DFT results

formula, symmetry, method, effective mass of the electron polaron [m_0], mean LO phonon frequency ω_LO [meV]
33R-SiC, R3m, r²SCAN, 0.55, 121